formula  space group  system  method  remark  result
Pd₂CaF₈  C2/m, monoclinic  -  DFT (r2SCAN)  has imaginary modes; without LO-TO splitting  top optical phonon 606 cm-1
AlGaCu₂Se₂S₂  C2, monoclinic  electron carriers  r2SCAN + SOC  -  highest power factor over relaxation time (300 K) 2.3 ×10¹⁰ W/(m K² s); highest power factor over relaxation time (600 K) 8.7 ×10¹⁰ W/(m K² s); highest power factor over relaxation time (900 K) 19 ×10¹⁰ W/(m K² s)
VPd6Sn  P4/mmm  -  DFT (r2SCAN)  -  plasma frequency 2.69 eV; rms Fermi velocity 3.31 ×10⁵ m/s; resistivity times mean free path 25.4 ×10⁻¹⁶ Ω m²; lowest plasma frequency 2.07 eV; highest plasma frequency 2.94 eV; resistivity times mean free path along best axis 22.1 ×10⁻¹⁶ Ω m²
(1 0 0)-oriented V₂ZnNa₂O₇ surface  P4̄2₁m, tetragonal  terminated by NaO over VO, from the bulk band edges  hybrid DFT (HSE06)  -  surface ionization energy 6.76 eV
ZrCu₄Te₄  I4̄2m, tetragonal  -  r2SCAN+rVV10  -  electron mass (in the ab plane) 0.79 m_e; electron mass (along c) 0.87 m_e
Ga₆CuMg₂  C2/m, monoclinic  -  DFT (r2SCAN)  -  elastic constant (C46) -6.2 GPa
Hf₂Te₅Se  Pm, monoclinic  -  r2SCAN+D3(BJ)  -  energy of formation -0.79 eV/atom
CuCaF₄  I4/mcm, tetragonal  -  DFT (r2SCAN)  -  rms displacement along one axis at 298 K (Ca) 0.083 Å; rms displacement along one axis at 298 K (Cu) 0.088 Å; rms displacement along one axis at 298 K (F) 0.108 Å
NiGaSi  P4/nmm  -  DFT (r2SCAN)  -  states at the Fermi level 0.30 per eV per atom
CdRb₂O₂  Pbcn, orthorhombic  -  DFT (r2SCAN)  -  theoretical band gap 1.83 eV
Mg₃Ca₄H₁₄  P6̄2m, hexagonal  -  hybrid DFT (HSE06)  -  electronic permittivity 3.99; refractive index 2.00; birefringence 0.060; reflectance below the gap 0.111; electronic polarisability 27.3 Å³ per formula unit
Ni₁₂LaB₆  R3̄m, rhombohedral  -  DFT-PBEsol  -  lowest optical phonon at the zone centre (negative if imaginary) 109.6 cm⁻¹